Simulation summary

Al3 Rh2 W1 [#123] was studied in PET-OMat-S (machine-learned potential), where its mean atomic volume equals 14.1 Å3/atom.
Within r²SCAN+rVV10, Br2 Cl4 In2 Zr1 [#12] is found to have a formation energy from the elements of -1.54 eV per atom.